Simulation summary

compound, functional, work of separation (WoS) [J/m²], minimum atom–atom distance between film and substrate [Å], contact potential Vc [eV]
"Al (111) on top of WP₂ (010), lattice match 2", r2SCAN+rVV10, 1.64, 2.35, -0.936